Simulation summary

compound; symmetry; theory; result
Br2Eu2Te; R-3m, No. 166; r2SCAN+rVV10; "nearest neighbours (Eu–Br) 3.02 Å; nearest neighbours (Eu–Te) 3.25 Å"
Al5V4; C2/m, No. 12; r2SCAN; "nearest neighbours (V–V) 2.56 Å; nearest neighbours (V–Al) 2.62 Å"